Calculated properties

When monoclinic K₂B₄N₅H (P2₁/c) is calculated with r2SCAN meta-GGA, the total spin moment is 0.00 μB/formula unit.